Task: estimate the r²SCAN+rVV10 with HSE06 band edges result for a film of Fe(110) on LiZnN(110) (remark: this method failed a lab check: a barrier's change between two metals on one substrate).
Answer: n-type Schottky barrier -0.09 eV and p-type Schottky barrier 1.99 eV

Q: What does rVV10 give for FeCoTe4 (space group P2/m, #10)?
A: The theoretical band gap E_g is 0.00 eV.

Task: estimate the PBEsol result for Ga4NAs2Sb (space group I-42m) (at 1 GPa).
Answer: lowest zone-centre optic mode frequency (negative when imaginary) 73.74 cm-1

When CoPd3 (phase not stated) is measured, the saturation moment per atom is 0.85 μB (extrapolated to 0 K and infinite field, magnetic induction).
Q: What does r²SCAN give for CoPd3 (space group P6_3/mmc, #194)?
A: The saturation magnetisation μ_0M_s is 0.65 T and the Fermi-level spin polarization is -73 %.